First-principles data

rhombohedral BiLiKCs (#160) was studied in HSE, where its theoretical energy gap equals 0.47 eV.
orthorhombic Ir6NbMg5 (#71) was studied in r²SCAN, where its shear elastic modulus equals 90.4 GPa, its E equals 231 GPa, its Poisson's ratio ν equals 0.28, its D_calc equals 12.7 g cm⁻³, its hydrostatic bulk modulus equals 175 GPa and its universal elastic anisotropy (AU) equals 0.31.
Within r²SCAN+rVV10, orthorhombic AuK3Te (#63) is found to have an enthalpy of formation of -0.78 eV atom⁻¹.
Within r²SCAN, orthorhombic LiSbO3 (#52) is found to have a magnitude of CQ(Sb) of 73.0 MHz and a highest NQR transition frequency for Sb of 21.5 MHz.
La2CoCuC (P4/mmm) was studied in GGA-PBEsol, where its ab-plane ρ × λ equals 19.24 10⁻¹⁶ Ω m², its ρλ along the c-axis equals 12.16 10⁻¹⁶ Ω m², its νH equals 0.316, its longitudinal sound velocity vl (polycrystalline) equals 4.650 km s⁻¹, its speed of sound (shear waves, polycrystal) equals 2.414 km s⁻¹ and its elastic-constant Debye temperature TD equals 298.3 K.
Within r²SCAN, the (0001) surface of YMn6Ge6 (P6/mmm) (ending in 2 Ge over Ge and, on the other side, ending in Ge over 3 Mn) is found to have a mean surface energy γ of 1.60 J m-2 and an average tensile surface stress (τ11 + τ22)/2 of 0.5 N/m.
Within r²SCAN, rhombohedral Zn15Ag2Sc2 (#166) is found to have an interband contribution to ε2 at 0.5 eV of 129, an interband contribution to ε2 at 0.75 eV of 59, an interband contribution to ε2 at 1 eV of 39, an interband contribution to ε2 at 1.25 eV of 26, an interband contribution to ε2 at 1.5 eV of 20 and an interband contribution to ε2 at 2 eV of 20.
Within r²SCAN+U, the (010) surface of Fe10O11 (P-1) (ending in O over Fe and O) is found to have a surface energy σ of 1.04 J m-2.
Within r²SCAN+rVV10 with HSE06 band edges, the Pnma SrCaSn(100)/P42/mnm ZnSb2O6(101) interface is found to have a hole barrier from the film into the substrate of 3.16 eV and an electron barrier from the substrate into the film of 0.96 eV.
LaPtAu (Imm2) was studied in r²SCAN, where its Fermi-level DOS including spin-orbit effects equals 0.51 per eV per atom.
C8H22I6N2 (P-1) was studied in r²SCAN+rVV10 shifted to the HSE06 gap, where its index of refraction at 44° to the b-axis for a wavelength of 589 nm equals 1.76, its index of refraction at 46° to the b-axis for a wavelength of 589 nm equals 1.79 and its index of refraction at 589 nm for light polarized 37° from the c-axis equals 4.12.
trigonal ZnBaOS (#156) was studied in evGW@r²SCAN, where its theoretical energy gap equals 4.09 eV. When ZnBaOS (orthorhombic) is measured, the band gap is 3.9 eV.
Within r²SCAN with HSE06 band edges, Ce incorporated on the Li sublattice in beta-Li3BN2 (site 4e at 0.25 0.52 0.5) (remark: further charges may be stable) is found to have a no-phonon line energy for hole trapping by the defect in charge state +1 of 3.17 eV, a reorganization energy for hole capture by the q = +1 defect of 0.82 eV, an average phonon energy for hole capture in charge state +1 of 62 meV, a HR factor S, lower limit (h⁺ capture, charge state +1) of 13.3, a classical hole capture barrier (q = +1) of 1.67 eV and a luminescence peak if a centre of charge +1 captures a hole radiatively of 2.35 eV.
trigonal IrFeRh6 (#164) (2 + 2 superlattice) was studied in r²SCAN (remark: doubtful), where its enthalpy of formation equals -0.05 eV atom⁻¹.
Within r²SCAN+rVV10, claudetite (As2O3) (P21/c) is found to have a mh* (DOS) of 4.8 m₀, an effective density of states in the valence band at room temperature of 2.7e+20 per cm³ and an energy spacing of the two uppermost valence bands of 0.00 eV.
Within HSE, the P vacancy in chalcopyrite In0.5Ga0.5P (#122) (remark: further charges may be stable) is found to have a trap level Et − Ev (+/3+) of 0.08 eV, a trap depth Ec − Et (+/3+) of 1.89 eV, a trap level Et − Ev (-/+) of 1.41 eV, a trap depth Ec − Et (-/+) of 0.56 eV, a trap level Et − Ev (2-/-) of 1.88 eV and a trap depth Ec − Et (2-/-) of 0.09 eV.
Within r²SCAN, the (100) surface plane of orthorhombic Zn2HgS3 (#44) (3.9 Å film) is found to have a surface energy σ of 0.33 J m-2.
Within vdW-DF2, monoclinic Fe3CoN4 (#7) (remark: doubtful: it includes the strain energy of another functional's geometry) is found to have an enthalpy of formation of -0.20 eV atom⁻¹.
monoclinic WF5 (#15) was studied in r²SCAN+U+rVV10, where its electron effective mass along c equals 1.7 m₀.
Within r²SCAN, tetragonal Cu2LuGdO2Te2 (#99) is found to have a n(Gd 5d) per atom summed over filled states of 1.4, an occupied Gd 5d band center relative to the valence band maximum of -4.79 eV, a n(Gd 4f) per atom summed over filled states of 7.1, an occupied Gd 4f band center relative to the valence band maximum of -5.27 eV, a n(Lu 5d) per atom summed over filled states of 1.4 and an occupied Lu 5d band center relative to the valence band maximum of -4.89 eV.
orthorhombic Ru5Ta2ScB2 (#65) was studied in r²SCAN, where its Fermi-level density of states equals 0.35 per eV per atom.
Within r²SCAN, orthorhombic Rb2Al2O7H6 (#41) is found to have an electron DOS effective mass of 0.46 m₀, a conduction-band effective DOS at room temperature of 7.8e+18 per cm³, an energy difference between the first and second conduction bands of 1.48 eV, a hole mass of 9.3 m₀, a mh* (DOS) of 7.1 m₀ and an effective density of states in the valence band at room temperature of 4.7e+20 per cm³.
trigonal PdNa2F6 (#150) was studied in r²SCAN, where its enthalpy of formation equals -2.26 eV atom⁻¹.
Within r²SCAN, TiTa3Ru4 (Pmmm) is found to have a bare intraband plasma frequency ħω_p of 4.82 eV, a minimum Drude plasma frequency over polarization directions of 3.94 eV, an energy of the lowest-lying plasmon of 15.97 eV, a solar absorptivity of the opaque material of 42 %, a light transmittance τv of a 10 nm layer of 18 % and a width of the energy range where the principal components of Re ε differ in sign of 0.00 eV.